Calculated properties

| compound | space group | method | result |
|---|---|---|---|
| triclinic C13H15Cl4N3O2Sn | P-1 | r2SCAN+rVV10 | unit cell volume (76 atoms) 867.2 Å³ |
| triclinic K13Ga19S32 | P1 | r2SCAN+rVV10 | unit cell volume 1551 Å³; number of atoms in the cell 64 |